DFT results

r²SCAN+rVV10 predicts that Fm-3m Cu(100) on P4mm BaTiO3(100) (remark: this method failed a lab check: work of separation) has a work of separation of 1.40 J/m².